{"compound": "Ga3CuP2Se2", "space_group": "#115", "method": "DFT (r2SCAN)", "average volume per atom [Å^3/atom]": 21.0}
{"compound": "Sn4PdSe3", "space_group": "#6", "method": "r²SCAN+rVV10", "average volume per atom [Å^3/atom]": 24.8}